Calculated properties

[r²SCAN+rVV10] La3 N1 Si1 (#127): states at the Fermi level per eV per atom of its element (La 5d) = 0.84, states at the Fermi level per eV per atom of its element (La 4f) = 0.081, states at the Fermi level per eV per atom of its element (Si 3p) = 0.17, states at the Fermi level per eV per atom of its element (N 2p) = 0.038
[r²SCAN] Cd2 Ge1 P4 (#62): energy above hull = 31 meV/atom, cohesive energy = 2.95 eV/atom, density = 4.56 g/cm³
[r²SCAN+rVV10] Bi1 S6 Y3 (#148), 600 K: frequency below which heat is carried in 100 nm grains (50%) = 39 cm-1, frequency below which heat is carried in 100 nm grains (90%) = 130 cm-1
[r²SCAN+rVV10] Rb2 S7 Sb4 (#2): electrons per atom (filled shells, Rb 4p) = 6.0, band centre from the valence band top (filled shells, Rb 4p) = -10.25 eV, electrons per atom (filled shells, Sb 5s) = 1.8, band centre from the valence band top (filled shells, Sb 5s) = -8.04 eV, electrons per atom (filled shells, Sb 5p) = 2.5, electrons per atom (filled shells, S 3p) = 4.7
[HSE] Ta7NbAu4 (I4mm): formation energy = -0.2 eV/atom
[r²SCAN+U] Nb3 O6 Ti1 (#148), 300 K: lattice thermal conductivity = 12 W/(m K), isotopically pure lattice thermal conductivity = 12 W/(m K), lattice thermal conductivity in 100 nm grains = 5.9 W/(m K), lattice thermal diffusivity = 5.1 mm²/s, isochoric heat capacity = 2.41 MJ/(m³ K), heat capacity weighted anharmonic linewidth percent of frequency = 1.1
[rVV10] C₁₀H₁₀Cl₄N₂Pt (#12), at 1.5 GPa: electron effective mass = 2.43 m_e
[r²SCAN] Al2 Au3 (#62): permittivity at 633 nm (ε1) = -14, permittivity at 633 nm (ε2) = 23
[r²SCAN+U] Fe2 O7 Ti2 (#12): bulk modulus = 155 GPa
[r²SCAN+rVV10] F4 I1 Nb2 (#229): largest atomic moment = 0.06 μB
[r²SCAN] Ag1 Mg2 Pd1 (#123) (remark: metallic, and in good metals electrons carry most of the heat): bulk over shear modulus = 2.72, longitudinal sound speed = 4.45 km/s, transverse sound speed = 2.21 km/s, mean sound speed = 2.48 km/s, Debye temperature = 288 K, minimum lattice thermal conductivity = 0.75 W/(m K)
[r²SCAN] CdCr2GeO6 (R3): magnetic moment = 0.6 μB/atom
[GGA-PBEsol] As3 Ga3 In2 P2 (#44), -1% equibiaxial strain in (001): energy relative to the unstrained cell = 1.546 meV/atom, mean in-plane stress, positive in tension = -1.059 GPa
[r²SCAN] Cu1 Li3 O3 (#136), 300 K: lattice thermal conductivity within one 100 nm grain (a) = 4.1 W/(m K), lattice thermal conductivity within one 100 nm grain (b) = 4.1 W/(m K), lattice thermal conductivity within one 100 nm grain (c) = 3.8 W/(m K)
[r²SCAN] Ca2 In1 Li1 O4 (#10): electrons per atom (filled shells, In 5s) = 0.7, band centre from the valence band top (filled shells, In 5s) = -4.52 eV, electrons per atom (filled shells, In 5p) = 0.8, band centre from the valence band top (filled shells, In 5p) = -2.63 eV, electrons per atom (filled shells, O 2p) = 5.2, band centre from the valence band top (filled shells, O 2p) = -1.40 eV
[evGW@r²SCAN] K2NaInAs2 (C2/c): computed widest gap near the Fermi level = 1.161 eV, computed gap between filled and empty levels = 1.161 eV